Simulation summary

- cubic Ru<sub>2</sub>Hg<sub>2</sub>O<sub>7</sub> (Fd-3m), double counting: fixed, bands: pbesol, kelvin: 600: PBEsol+DMFT at 600 K with a fixed double counting, paramagnetic DMFT gap in the paramagnetic phase 0.0 eV, mass renormalisation factor within DMFT 2.07, γ<sub>DMFT</sub> per f.u. 50.0 mJ/(mol K²), largest screened local moment along one axis from paramagnetic DMFT 1.10 μB, largest single-axis instantaneous local moment from dynamical mean-field theory 1.93 μB
- Hf2Ti3Ga4 (P21/c): PBEsol+DMFT at 600 K with a fixed double counting, paramagnetic DMFT gap in the paramagnetic phase 0.0 eV, mass renormalisation factor within DMFT 1.31, γ<sub>DMFT</sub> per f.u. 30.2 mJ/(mol K²), instantaneous local moment (DFT+DMFT) 1.674 μB, long-lived local magnetic moment (DMFT) 0.53 μB
- Mo3B2 (P4/mbm): r2SCAN+DMFT at 600 K with a fixed double counting, paramagnetic DMFT gap in the paramagnetic phase 0.0 eV, mass renormalisation factor within DMFT 1.09, γ<sub>DMFT</sub> per f.u. 5.8 mJ/(mol K²), instantaneous local moment (DFT+DMFT) 1.712 μB, long-lived local magnetic moment (DMFT) 0.07 μB
- trigonal Co<sub>2</sub>Te<sub>3</sub> (P-31c), double counting: fixed, bands: pbesol, kelvin: 600: PBEsol+DMFT at 600 K with a fixed double counting, paramagnetic DMFT gap in the paramagnetic phase 0.0 eV, mass renormalisation factor within DMFT 1.53, γ<sub>DMFT</sub> per f.u. 14.0 mJ/(mol K²), largest screened local moment along one axis from paramagnetic DMFT 0.61 μB, largest single-axis instantaneous local moment from dynamical mean-field theory 1.48 μB
- Na2Ti5Se8 (Cm), double counting: fixed, bands: r2scan, kelvin: 600: r2SCAN+DMFT at 600 K with a fixed double counting, paramagnetic DMFT gap in the paramagnetic phase 0.0 eV, largest screened local moment along one axis from paramagnetic DMFT 1.39 μB, largest single-axis instantaneous local moment from dynamical mean-field theory 1.86 μB
- Ta6Co16Ge7 (Fm-3m): r2SCAN+DMFT at 600 K with a fixed double counting, paramagnetic DMFT gap in the paramagnetic phase 0.0 eV, mass renormalisation factor within DMFT 1.38, γ<sub>DMFT</sub> per f.u. 93.4 mJ/(mol K²), largest single-axis instantaneous local moment from dynamical mean-field theory 1.40 μB, largest screened local moment along one axis from paramagnetic DMFT 0.21 μB
- trigonal PtRh<sub>2</sub>Fe<sub>6</sub> (P-3m1), double counting: fixed, bands: r2scan, kelvin: 600: r2SCAN+DMFT at 600 K with a fixed double counting, paramagnetic DMFT gap in the paramagnetic phase 0.0 eV, largest screened local moment along one axis from paramagnetic DMFT 2.60 μB, largest single-axis instantaneous local moment from dynamical mean-field theory 2.82 μB
- tetragonal CoYC (P4<sub>2</sub>/mmc), double counting: fixed, bands: r2scan, kelvin: 600: r2SCAN+DMFT at 600 K with a fixed double counting, paramagnetic DMFT gap in the paramagnetic phase 0.0 eV, largest screened local moment along one axis from paramagnetic DMFT 0.44 μB, largest single-axis instantaneous local moment from dynamical mean-field theory 1.46 μB [observed: CoYC (P42/mmc): band gap = 0 eV (a metal, no gap)]
- orthorhombic MoGe<sub>2</sub> (Pnma): PBEsol+DMFT at 600 K with a fixed double counting, paramagnetic DMFT gap in the paramagnetic phase 0.0 eV, mass renormalisation factor within DMFT 1.10, γ<sub>DMFT</sub> per f.u. 1.1 mJ/(mol K²), largest single-axis instantaneous local moment from dynamical mean-field theory 1.72 μB, largest screened local moment along one axis from paramagnetic DMFT 0.00 μB [observed: MoGe2 (phase not stated): band gap = 0 eV (metallic, no gap)]
- L10 NiCo (P4/mmm), double counting: fixed, bands: pbesol, kelvin: 600: PBEsol+DMFT at 600 K with a fixed double counting, paramagnetic DMFT gap in the paramagnetic phase 0.0 eV, mass renormalisation factor within DMFT 2.31, γ<sub>DMFT</sub> per f.u. 39.5 mJ/(mol K²), largest screened local moment along one axis from paramagnetic DMFT 1.02 μB, largest single-axis instantaneous local moment from dynamical mean-field theory 1.68 μB
- LiCoN (Pnma), double counting: fixed, bands: pbesol, kelvin: 600: PBEsol+DMFT at 600 K with a fixed double counting, paramagnetic DMFT gap in the paramagnetic phase 0.0 eV, mass renormalisation factor within DMFT 1.45, γ<sub>DMFT</sub> per f.u. 6.4 mJ/(mol K²), largest screened local moment along one axis from paramagnetic DMFT 0.29 μB, largest single-axis instantaneous local moment from dynamical mean-field theory 1.60 μB
- trigonal In<sub>2</sub>NbTi<sub>3</sub>N<sub>2</sub> (P3m1), double counting: fixed, bands: pbesol, kelvin: 600: PBEsol+DMFT at 600 K with a fixed double counting, paramagnetic DMFT gap in the paramagnetic phase 0.0 eV, mass renormalisation factor within DMFT 1.18, γ<sub>DMFT</sub> per f.u. 13.1 mJ/(mol K²), largest screened local moment along one axis from paramagnetic DMFT 0.13 μB, largest single-axis instantaneous local moment from dynamical mean-field theory 1.69 μB
- orthorhombic InTi<sub>6</sub>Sb (Amm2), double counting: fixed, bands: r2scan, kelvin: 600: r2SCAN+DMFT at 600 K with a fixed double counting, paramagnetic DMFT gap in the paramagnetic phase 0.0 eV, mass renormalisation factor within DMFT 1.30, γ<sub>DMFT</sub> per f.u. 21.0 mJ/(mol K²), largest screened local moment along one axis from paramagnetic DMFT 0.34 μB, largest single-axis instantaneous local moment from dynamical mean-field theory 1.67 μB
- D03 AlFe<sub>3</sub>: r2SCAN+DMFT at 600 K with a fixed double counting, paramagnetic DMFT gap in the paramagnetic phase 0.0 eV, largest single-axis instantaneous local moment from dynamical mean-field theory 2.55 μB, long-lived local magnetic moment (DMFT) 2.21 μB [observed: band gap = 0 eV (metallic, no gap)]
- FeRu3 (Pm-3m), double counting: fixed, bands: pbesol, kelvin: 600: PBEsol+DMFT at 600 K with a fixed double counting, paramagnetic DMFT gap in the paramagnetic phase 0.0 eV, mass renormalisation factor within DMFT 1.63, γ<sub>DMFT</sub> per f.u. 20.0 mJ/(mol K²), largest screened local moment along one axis from paramagnetic DMFT 0.95 μB, largest single-axis instantaneous local moment from dynamical mean-field theory 2.10 μB
- Nb3Mn3C (I41md): PBEsol+DMFT at 600 K with a fixed double counting, paramagnetic DMFT gap in the paramagnetic phase 0.0 eV, instantaneous local moment (DFT+DMFT) 2.839 μB, long-lived local magnetic moment (DMFT) 2.10 μB